Calculated properties

tetragonal SeZr (P4/nmm) / DFT (r2SCAN) / volume of the conventional unit cell (4 atoms): 83.53 Å³
monoclinic LaSBr (lanthanum sulfide bromide) (P21/c) / r2SCAN+D4 / unit cell volume: 356.4 Å³ / number of atoms in the cell: 12 / volume per atom: 29.70 Å³
Ga2SSe2 (Imm2) / r2SCAN+D4 / unit cell volume: 237.4 Å³ / number of formula units Z: 2 / volume per atom: 23.74 Å³
cubic Ge2O6TiZr (Fm-3m) / DFT-PBE / volume of the unit cell: 513.6 Å³ / number of formula units Z: 4